Computed values

r²SCAN+rVV10 predicts that monoclinic KBiP2S6 (space group #4) has a unit cell volume of 478.4 Å³, a number of atoms in the cell of 20 and a volume per atom of 23.92 Å³.
PET-OMat-S+D3(BJ) (machine-learned potential) gives YScIn<sub>2</sub>N<sub>4</sub> (space group C2/m) a volume of the conventional unit cell of 203.9 Å³, a number of formula units Z of 2 and a volume per atom of 12.75 Å³.
r2SCAN predicts that B<sub>5</sub>N<sub>4</sub>P (space group I-4) has a cell volume of 139.7 Å³, a number of formula units Z of 2 and a volume per atom of 6.986 Å³.
GAM gives SrRu2Ga5 (space group C2/m) a unit cell volume (16 atoms) of 301.0 Å³ and a volume per atom of 18.81 Å³.
PBE predicts that rock-salt CaTe has a cell volume V (Z = 4) of 261.3 Å³ and a volume per atom of 32.66 Å³.
PET-OMat-S (machine-learned potential) gives Na<sub>3</sub>LiBr<sub>3</sub>Cl (space group R3m) a volume of the unit cell (hexagonal axes) of 764.8 Å³ and a number of atoms in the cell of 24.
PET-OMAD-S (machine-learned potential) gives Pt (space group Fm-3m) a volume of the unit cell (4 atoms) of 59.99 Å³ and a volume per atom of 15.00 Å³.
HSE06+D3 gives HgCl<sub>2</sub> (space group Pnma) a cell volume of 351.2 Å³ and a number of atoms in the cell of 12.
PBE predicts that SiIn (space group Pm-3m) has a volume of the unit cell of 42.62 Å³ and a number of atoms in the cell of 2.
r2SCAN gives EuGeSbO6 (space group P312) a cell volume V (9 atoms) of 113.0 Å³.
PET-OMat-S (machine-learned potential) predicts that Ti<sub>3</sub>VCrN<sub>5</sub> (space group R3m) has a unit-cell volume (hexagonal axes) of 277.7 Å³ and a number of atoms in the cell of 30.
r2SCAN gives SnZnO<sub>2</sub> (space group P3m1) a cell volume V (Z = 1) of 64.64 Å³.
LDA gives Ir<sub>2</sub>Pt (space group Immm) a conventional cell volume of 84.39 Å³ and a number of atoms in the cell of 6.
r²SCAN+rVV10 gives Nb<sub>3</sub>MnP<sub>4</sub> (space group Pmm2) a conventional cell volume of 120.8 Å³ and a number of formula units Z of 1.
r2SCAN predicts that CaHF (space group Pmmn) has a unit cell volume (6 atoms) of 80.56 Å³.
PET-OMat-S (machine-learned potential) gives Co2NiGe (space group Fm-3m) a unit-cell volume of 181.7 Å³ and a number of atoms in the cell of 16.
PBEsol gives TaAs (space group P-6m2) a unit cell volume of 34.12 Å³, a number of atoms in the cell of 2 and a volume per atom of 17.06 Å³.
rigid-ion Morse (force field) predicts that MgZnSnO4 (space group Imma) has a unit-cell volume of 319.7 Å³ and a number of formula units Z of 4.
SevenNet-l3i5 (machine-learned potential) gives Cd<sub>2</sub>BiSbO<sub>6</sub> (space group R3) a unit cell volume (hexagonal axes) of 428.7 Å³ and a number of formula units Z of 3.
PBEsol predicts that BaSrBiAt (space group R3m) has a volume of the conventional unit cell (hexagonal axes) of 521.3 Å³ and a number of formula units Z of 3.
r2SCAN predicts that Cu<sub>2</sub>WO<sub>4</sub> (space group I4<sub>1</sub>/amd) has a conventional cell volume (Z = 4) of 419.7 Å³.
LDA gives AlBN<sub>2</sub> (space group C2/m) a unit cell volume of 160.1 Å³ and a number of formula units Z of 4.
PET-MAD-S 1.6 (machine-learned potential) predicts that Ba4Pb2BiAsSb2 (space group Pm) has a cell volume (10 atoms) of 411.8 Å³.
r2SCAN predicts that Cr<sub>3</sub>VSe<sub>2</sub>S<sub>4</sub> (space group Imm2) has a unit cell volume (Z = 8) of 1549 Å³ and a volume per atom of 19.36 Å³.